r2SCAN gives AlCrO6Pt [P4_2nm] a ΔE_hull of 21 meV atom⁻¹, a cohesive energy of 5.16 eV/atom, a Fermi-level density of states of 0.09 per eV per atom, a band value of the electronic specific heat coefficient of 1.89 mJ/(mol K²), a ρ_calc of 7.07 g/cc and a formation energy with SOC of -1.862 eV/atom.

r2SCAN predicts that LaPPt3 [I4mm] has a ΔE_hull of 33 meV atom⁻¹, a cohesive energy of 5.98 eV/atom, a Fermi-level density of states of 0.46 per eV per atom, a band value of the electronic specific heat coefficient of 5.40 mJ/(mol K²), a ρ_calc of 13.68 g/cc and a formation energy with SOC of -1.083 eV/atom.